With r2SCAN meta-GGA, we obtain for Y2O2S (P63/mmc) a unit cell volume of 329.6 Å³, a number of formula units Z of 4 and a volume per atom of 16.48 Å³. Calculations on Hf2ZrGa3Al6 (Fmmm) with MACE-MPA-0 (machine-learned potential) yield a unit cell volume of 814.4 Å³, a number of atoms in the cell of 48 and a volume per atom of 16.97 Å³. With r²SCAN+SOC, we obtain for Na3CdF6 (R3) a unit cell volume (hexagonal axes, Z = 3) of 419.4 Å³. Calculations on tetragonal AgInS$_{2}$ with r2SCAN meta-GGA yield a unit cell volume of 393.8 Å³ and a number of formula units Z of 4. With GGA-PBEsol, we obtain for GeSiN$_{2}$O (Cc) a unit cell volume of 257.8 Å³ and a number of atoms in the cell of 20. Calculations on Ba2SnF6 (Immm) with r²SCAN+rVV10 yield a unit cell volume of 330.4 Å³, a number of formula units Z of 2 and a volume per atom of 18.35 Å³. With SevenNet-0+D3(BJ) (machine-learned potential), we obtain for KCdFBr$_{2}$ (P2$_{1}$/m) a unit cell volume (Z = 2) of 280.5 Å³. With PET-OMAD-S (machine-learned potential), we obtain for Sr3VPO8 (R3m) a unit cell volume (hexagonal axes) of 516.2 Å³ and a number of formula units Z of 3. With HSE06 hybrid DFT, we obtain for ZrTiO2 (P321) a unit cell volume of 137.8 Å³ and a number of atoms in the cell of 12. Calculations on L12 CuPt$_{3}$ (Pm$\bar{3}$m) with RPBE yield a unit cell volume (Z = 1) of 60.37 Å³. With BLYP, we obtain for TiS$_{3}$ (P2$_{1}$/m) (remark: it relaxed far from the starting structure) a unit cell volume (8 atoms) of 257.6 Å³. Calculations on Ge$_{6}$SiO$_{8}$ (P6$_{3}$mc) with GGA-PBE yield a unit cell volume (Z = 2) of 506.2 Å³ and a volume per atom of 16.87 Å³.